* half-Heusler HfIrSb: r2SCAN+rVV10 cell volume V 247.6 Å³, number of atoms in the cell 12
* tetragonal Sn₂HfTiO₆ (No. 107): MACE-MPA-0 (machine-learned potential) cell volume V 290.4 Å³, number of formula units Z 2